compound	space group	case	functional	remark	result
triclinic Li₂HgGa₂Cl₆	P1̄, No. 2	-	r²SCAN+rVV10	-	zz component of the Li electric-field-gradient tensor in its principal axis system 0.064 ×10²¹ V/m²; Li quadrupolar coupling constant C_Q (absolute value) 0.062 MHz; highest Li NQR frequency 0.032 MHz; zz component of the Ga electric-field-gradient tensor in its principal axis system -10.6 ×10²¹ V/m²; quadrupole asymmetry parameter for gallium 0.43
monoclinic K₃TiS₃	C2/m, No. 12	-	r²SCAN+rVV10 shifted to the HSE06 gap	-	index of refraction along b at a wavelength of 589 nm 2.00; refractive index (589 nm, 32° from c) 2.07; index of refraction at 589 nm along a principal axis tilted 46° from a 2.33
tetragonal Rb₂PbTi₂O₆	I4/mmm, No. 139	-	r²SCAN	-	net magnetization 0.00 μ_B/atom
Ti4IrRh3As4	P-43m	-	GGA-PBEsol	doubtful	one-third of the trace of the high-frequency dielectric tensor 18.58; directionally averaged long-wavelength refractive index 4.311
monoclinic Sc₅NpN₆	C2/m, No. 12	237Np Mössbauer spectroscopy	r²SCAN	-	Np isomer shift relative to NpAl₂ -18 mm/s
hexagonal SrAg₄Al₆	P6̄m2, No. 187	-	r²SCAN	metallic, and in good metals electrons carry most of the heat	Pugh's ratio B/G 2.66; longitudinal wave speed c_L 4.74 km s⁻¹; shear-wave speed c_s 2.37 km s⁻¹; Debye-averaged speed of sound 2.66 km s⁻¹; θ_Debye 298 K; κ_min 0.75 W/(m K)
Sr₂Ta₂O₇(010) with a Si₃Ge(112) [diamond structure (110)] overlayer	-	-	r²SCAN+rVV10	-	ideal work of separation 1.03 J/m²; smallest cross-interface atomic separation 1.76 Å; interface dipole 1.67 eV
tetragonal Sc₂CuGa₉	P4/mmm, No. 123	-	r²SCAN	-	Ga 4p electron count per atom (filled states) 2.1; band center ε_4p − E_F of occupied Ga states -4.28 eV